Calculated properties

* Co2GeSi (space group Pmn21): RPBE volume of the conventional unit cell 101.4 Å³, number of formula units Z 2
* AlMoNbTi (space group P4mm): HSE06 hybrid DFT cell volume V (Z = 1) 65.08 Å³